Calculated properties

crystal	space group	functional	result
tetragonal La$_2$ScRh$_3$Ge$_4$	P-4m2, tetragonal	DFT (r2SCAN)	Bader partial charge averaged over La sites 1.56 e; Bader partial charge averaged over Sc sites 1.52 e; Bader partial charge averaged over Rh sites -0.97 e; Bader partial charge averaged over Ge sites -0.43 e
BaGaSbS4	P21/m	r2SCAN+rVV10	Bader partial charge averaged over Ba sites 1.55 e; Bader partial charge averaged over Ga sites 1.30 e; Bader partial charge averaged over Sb sites 1.30 e; Bader partial charge averaged over S sites -1.04 e
tetragonal LiCu$_2$F$_6$	P4$_2$/mnm, tetragonal	DFT (r2SCAN)	Bader partial charge averaged over Li sites 0.92 e; Bader partial charge averaged over Cu sites 1.62 e; Bader partial charge averaged over F sites -0.69 e
RbPbMnCl5	C2/c	r2SCAN+U+rVV10	Bader partial charge averaged over Rb sites 0.88 e; Bader partial charge averaged over Pb sites 1.35 e; Bader partial charge averaged over Mn sites 1.42 e; Bader partial charge averaged over Cl sites -0.73 e
Ta8O13(SO4)8	R-3	DFT (r2SCAN)	Bader partial charge averaged over Ta sites 3.12 e; Bader partial charge averaged over S sites 4.11 e; Bader partial charge averaged over O sites -1.29 e
tetragonal Pd$_3$Pt$_4$Ge	I4/mmm, tetragonal	DFT (r2SCAN)	Bader partial charge averaged over Pd sites 0.08 e; Bader partial charge averaged over Pt sites -0.26 e; Bader partial charge averaged over Ge sites 0.78 e
Zr3Te	I-4	DFT (r2SCAN)	Bader partial charge averaged over Zr sites 0.58 e; Bader partial charge averaged over Te sites -1.75 e
tetragonal RhIrPt$_2$	I-4m2, tetragonal	DFT (r2SCAN)	Bader partial charge averaged over Rh sites 0.23 e; Bader partial charge averaged over Ir sites 0.07 e; Bader partial charge averaged over Pt sites -0.15 e
Fr2RbTaTe4	I-42m	r2SCAN+rVV10	Bader partial charge averaged over Fr sites 0.77 e; Bader partial charge averaged over Rb sites 0.80 e; Bader partial charge averaged over Ta sites 1.48 e; Bader partial charge averaged over Te sites -0.96 e
ErCo₅P₃	Pnma	DFT (r2SCAN)	Bader partial charge averaged over Er sites 1.65 e; Bader partial charge averaged over Co sites 0.10 e; Bader partial charge averaged over P sites -0.71 e
monoclinic Tl$_3$ThCl$_7$	Cm, monoclinic	r2SCAN+rVV10	Bader partial charge averaged over Tl sites 0.76 e; Bader partial charge averaged over Th sites 2.62 e; Bader partial charge averaged over Cl sites -0.70 e
orthorhombic HoNiSn	Pnma, orthorhombic	DFT (r2SCAN)	Bader partial charge averaged over Ho sites 1.54 e; Bader partial charge averaged over Ni sites -0.85 e; Bader partial charge averaged over Sn sites -0.69 e
orthorhombic Ca$_6$Ag$_5$Ga	Cmmm, orthorhombic	DFT (r2SCAN)	Bader partial charge averaged over Ca sites 1.33 e; Bader partial charge averaged over Ag sites -1.29 e; Bader partial charge averaged over Ga sites -1.54 e
Sb2Po2Se	R-3m	r2SCAN+rVV10	Bader partial charge averaged over Sb sites 0.59 e; Bader partial charge averaged over Po sites -0.23 e; Bader partial charge averaged over Se sites -0.73 e
monoclinic C$_4$H$_9$NO$_2$	C2/c, monoclinic	r2SCAN+rVV10	Bader partial charge averaged over C sites 0.50 e; Bader partial charge averaged over H sites 0.20 e; Bader partial charge averaged over O sites -1.29 e; Bader partial charge averaged over N sites -1.17 e
Ba6Pt2P	C2/m	r2SCAN+rVV10	Bader partial charge averaged over Ba sites 0.90 e; Bader partial charge averaged over Pt sites -1.76 e; Bader partial charge averaged over P sites -1.88 e